Calculated properties

GGA-PBEsol predicts that the Mo-Ag compound Mo4Ag [I4/m] has a volume of the conventional unit cell (10 atoms) of 156.4 Å³.
WC predicts that zincblende SiGe [F-43m] has a conventional cell volume of 170.1 Å³ and a number of formula units Z of 4.
PBEsol+D3(BJ) gives ordered Al0.25In0.5Ga0.25As0.25P0.75 [Cm] a cell volume V (16 atoms) of 364.7 Å³ and a volume per atom of 22.79 Å³.
GGA-PBEsol predicts that LaCoH6 (lanthanum cobalt hydride) [R-3m] has a conventional cell volume (hexagonal axes, Z = 3) of 192.0 Å³ and a volume per atom of 7.999 Å³.
r²SCAN+D4 gives SbSeCl [P321] a volume of the unit cell of 1283 Å³ and a number of atoms in the cell of 42.
GGA-PBEsol predicts that the La-Pd-Al compound LaPdAl2 [Cmcm] has a conventional cell volume of 340.8 Å³ and a number of atoms in the cell of 16.
optB86b-vdW predicts that Li2IrF (lithium iridium fluoride) [P63/mmc] has a volume of the unit cell (8 atoms) of 84.80 Å³.
MS2 predicts that sphalerite-type cadmium telluride has a unit cell volume of 273.5 Å³, a number of formula units Z of 4 and a volume per atom of 34.19 Å³.